{"compound": "Cd4SnGe2SiAs8", "space_group": "P1", "method": "r²SCAN+rVV10", "total magnetic moment per formula unit [μB]": 0.00}
{"compound": "Bi₃Sc₁₀Sb₃", "space_group": "P6̄2m, No. 189", "method": "r2SCAN", "total spin moment [μB/formula unit]": 2.91}